Computed values

Task: estimate the r2SCAN+U result for double perovskite Ca₂FeSbO₆ (at 600 K).
Answer: frequency below which heat is carried (50%) 84 cm-1 and frequency below which heat is carried (90%) 227 cm-1

Measurements on unstrained V3Ga (Pm-3n) find a density of 6.64 g/cm³ (x-ray lattice parameters).
Task: estimate the DFT-PBEsol result for A15 vanadium-gallium (-1.5% biaxial strain in the (001) plane).
Answer: density 7.072 g/cm³, mean distance to the nearest neighbour 2.369 Å, shortest distance from V to its first shell of neighbours 2.220 Å, longest distance from V to its first shell of neighbours 2.965 Å and strain normal to the (001) plane 2.298 %

Task: estimate the HSE06 + SOC result for conduction electrons in ZnGaAlO₄ (space group Imma).
Answer: Seebeck coefficient at 600 K (doping 1e+18 per cm³) -437 μV/K, Seebeck coefficient at 600 K (doping 1e+19 per cm³) -244 μV/K and Seebeck coefficient at 600 K (doping 1e+20 per cm³) -87 μV/K

Task: estimate the r2SCAN+rVV10 result for Fm3̄m aluminum(111) covered by P2₁/c molybdenum dioxide (101̄), lattice match 2.
Answer: work of separation 2.65 J/m², shortest distance across 1.74 Å and contact potential 0.665 eV

Task: estimate the hybrid DFT (HSE06) result for a neutral aluminum-on-yttrium antisite defect (Al_Y) in yttrium orthoaluminate (space group R3̄c) (40-atom cell).
Answer: mean outward shift of the defect site's first shell of neighbours -0.342 Å and largest shift of a host atom 0.350 Å

Task: estimate the DFT (r2SCAN) result for Ni₃Ir (space group Pnma).
Answer: bulk modulus 244 GPa

Q: What does SevenNet-l3i5 (machine-learned potential) give for YAgO (space group P4/nmm)?
A: The lowest optical phonon at the zone centre (negative if imaginary) is 50.94 cm⁻¹.

Q: What does DFT (r2SCAN) give for Cs2TlF4 (space group I4/mmm)?
A: The formation energy is -2.50 eV per atom.

Q: What does DFT-PBEsol give for TaCu5 (space group Cmmm)?
A: The volume is 12.6 Å³ per atom.

Q: What does hybrid DFT (HSE06) give for Ca₂YMn₃O₉ (space group Pnma)?
A: The sizes of the largest moments within atomic spheres (Mn) is 3.04 μB.

Task: estimate the DFT (r2SCAN) result for MoZn2Al (space group P4/mmm).
Answer: formation energy -0.12 eV per atom

Q: What does DFT (r2SCAN) give for Ba₂Ta₅Nb₁₀O₃₂ (space group P1)?
A: The net magnetic moment is 0.00 μB per atom.

Q: What does DFT (r2SCAN) give for Co₁₃Ga₃ (space group Amm2)?
A: The elastic constant (C44) is 145 GPa, the elastic constant (C55) is 125 GPa and the elastic constant (C66) is 137 GPa.

Task: estimate the DFT (r2SCAN) result for CaRh₄Ga₂Si (space group R3̄m) (remark: metallic, and in good metals electrons carry most of the heat).
Answer: bulk over shear modulus 2.05, longitudinal sound speed 4.09 km/s, transverse sound speed 2.23 km/s, mean sound speed 2.48 km/s, Debye temperature 297 K and minimum lattice thermal conductivity 0.77 W/(m K)

Q: What does r2SCAN+rVV10 give for copper selenite (space group P2₁/c) (at 600 K)?
A: The median speed (heat carriers along the best direction) is 2.0 km/s and the median lifetime (heat carriers along the best direction) is 4.8 ps.

Task: estimate the r2SCAN+rVV10 result for SnSiTe₃ (space group P3̄1m).
Answer: volume 31.5 Å³ per atom

Task: estimate the PET-OMAD-S (machine-learned potential) result for the (10-11) surface of V3Ru2Ga2 (space group R-3m) (10.7 Å film).
Answer: surface energy 2.72 J/m²

Q: What does r2SCAN+rVV10 with HSE06 band edges give for substitutional scandium on the magnesium site (Sc_Mg) in B8 magnesium telluride (in the growth that favours it most)?
A: The formation energy with Fermi level in mid gap is -0.59 eV.

Task: estimate the DFT (r2SCAN) result for BaNiSn6 (space group R-3m).
Answer: bulk modulus 54 GPa

Q: What does DFT (r2SCAN) give for Sr₅Cu₂Zn (space group I4/mcm)?
A: The nearest neighbours (Cu–Cu) is 2.45 Å, the nearest neighbours (Sr–Cu) is 3.25 Å and the nearest neighbours (Sr–Zn) is 3.52 Å.

Task: estimate the DFT (r2SCAN) result for a (0001) slab of η-Ti₃N₂ (top layer Ti, then N).
Answer: outer atoms move out from slab middle (Ti) -0.06 Å

Task: estimate the DFT (r2SCAN) result for SrPdSnGe₂ (space group I4mm).
Answer: bulk modulus 74 GPa

Q: What does DFT (r2SCAN) give for AcIr₃Ga₂ (space group P6/mmm)?
A: The resistivity at 300 K is 20.7 μΩ cm.

Q: What does HSE06 + SOC give for holes in the valence band of ZnGeSe₂ (space group P3m1)?
A: The Seebeck coefficient at 600 K (doping 1e+18 per cm³) is 616 μV/K, the Seebeck coefficient at 600 K (doping 1e+19 per cm³) is 419 μV/K, the Seebeck coefficient at 600 K (doping 1e+20 per cm³) is 229 μV/K and the Seebeck coefficient at 600 K (doping 1e+21 per cm³) is 83 μV/K.

Task: estimate the DFT (r2SCAN) result for Ba₃GaGe₃ (space group Imm2).
Answer: interband ε2 (3 eV) 14 and interband ε2 (5 eV) 6.9

Q: What does HSE06 + SOC give for AlGaSb (Al content 87.5%)/In₀.₆₈₇₅Al₀.₃₁₂₅P₀.₅Sb₀.₅ on InAs(001)?
A: The theoretical first layer's gap is 1.36 eV.

Task: estimate the DFT (r2SCAN) result for ZrWCr (space group Imma).
Answer: resistivity times mean free path along worst axis 31.9 ×10⁻¹⁶ Ω m²

Q: What does r2SCAN shifted to the HSE06 gap give for Li₂VHO₂ (space group P3̄m1)?
A: The refractive index at long wavelengths is 2.20, the electronic permittivity is 4.85, the refractive index at 589 nm is 2.43, the birefringence at long wavelengths is 0.771, the birefringence at 589 nm is 1.222 and the onset of direct absorption at 1 per μm is 2.98 eV.

Q: What does r2SCAN+rVV10 give for IrTe₆Cl₃ (space group R3̄c) (at 300 K)?
A: The lattice thermal conductivity (a) is 0.66 W/(m K), the lattice thermal conductivity (b) is 0.66 W/(m K) and the lattice thermal conductivity (c) is 3.1 W/(m K).

Q: What does DFT (r2SCAN) give for CeNiGe₂ (space group Cmcm) (remark: metallic, and in good metals electrons carry most of the heat)?
A: The bulk over shear modulus is 1.72, the longitudinal sound speed is 4.74 km/s, the transverse sound speed is 2.71 km/s, the mean sound speed is 3.01 km/s, the Debye temperature is 338 K and the minimum lattice thermal conductivity is 0.80 W/(m K).

Task: estimate the B1WC result for KNaTa2O6 (space group Fm-3m) (-3% biaxial strain in the (001) plane).
Answer: theoretical smallest direct gap 3.570 eV

Q: What does DFT (r2SCAN) give for Ba₇H₁₂Br₂ (space group P6̄)?
A: The distance to the next valence band is 0.00 eV.